Simulation summary

We ran PBEsol+D3(BJ) on SnGe8Si (space group Cm) and found that its volume of the conventional unit cell (20 atoms) is 464.1 Å³.
We ran r2SCANh on Heusler Fe2VSn and found that its volume of the conventional unit cell is 224.2 Å³ and its number of formula units Z is 4.
When V2B4O7(BO3) (space group P321, trigonal) is calculated with PBE, the volume of the conventional unit cell (17 atoms) is 159.6 Å³.
We ran SCAN0 on AgCuMgSiSe4 (space group I-4) and found that its volume of the conventional unit cell is 370.4 Å³ and its number of formula units Z is 2.
When Mg2ZnP2 (space group Ibca, orthorhombic) is calculated with r²SCAN, the volume of the conventional unit cell is 1628 Å³ and the number of atoms in the cell is 80.
We ran rVV10 on LaH2Br (space group R-3m, rhombohedral) and found that its volume of the conventional unit cell (hexagonal axes, 24 atoms) is 452.2 Å³.
When Fr5Br4F (space group I4, tetragonal) is calculated with r2SCAN+rVV10, the volume of the conventional unit cell is 903.4 Å³ and the number of formula units Z is 2.
We ran HSE06 on CsAlSb4 (space group Pnma) and found that its volume of the conventional unit cell is 875.0 Å³ and its number of atoms in the cell is 24.